crystal	space group	method	result
OsY3	No. 62	r²SCAN	unit cell volume 429.9 Å³; number of atoms in the cell 16
MoW3Se6Te2	No. 25	rev-vdW-DF2	conventional cell volume 263.2 Å³; number of atoms in the cell 12; volume per atom 21.93 Å³
Ag5TeSe2	I4/mmm	r²SCAN+rVV10	unit cell volume (16 atoms) 329.9 Å³; volume per atom 20.62 Å³
SnCuCa2GeAs	No. 160	r²SCAN	volume of the conventional unit cell (hexagonal axes) 418.3 Å³; number of atoms in the cell 18
SnZn2SiO6	No. 146	rigid-ion Morse (force field)	unit-cell volume (hexagonal axes, 30 atoms) 303.8 Å³
Rb2Cs4SbP	No. 187	N12	conventional cell volume 391.4 Å³; number of formula units Z 1; volume per atom 48.92 Å³
2MC-Sb5O7I	-	LAK	cell volume 1097 Å³; number of atoms in the cell 52; volume per atom 21.10 Å³
ZnCd2Se3	No. 156	r²SCAN+D3(BJ)	conventional cell volume (Z = 1) 157.2 Å³
SnCu2MgTeSe3	No. 8	SOGGA11-X	cell volume 419.7 Å³; number of formula units Z 2
InNiPdZn	No. 216	BLYP	cell volume V 259.3 Å³; number of atoms in the cell 16
AuBa2	No. 38	MS-B86bl	volume of the unit cell 272.3 Å³; number of atoms in the cell 6; volume per atom 45.38 Å³
Sn3Ge2	No. 127	SevenNet-l3i5 (machine-learned potential)	volume of the conventional unit cell 245.8 Å³; number of atoms in the cell 10
SiSH2	No. 8	r²SCAN+rVV10	unit cell volume (8 atoms) 141.8 Å³; volume per atom 17.73 Å³
TlAsGe2N4	No. 82	PET-MAD-S 1.6 (machine-learned potential)	unit cell volume (Z = 2) 221.7 Å³
In2AlN2Sb	Imm2	GGA-PBEsol	unit cell volume (Z = 2) 225.8 Å³
AuAgS2	No. 131	HSE	conventional cell volume (Z = 2) 177.4 Å³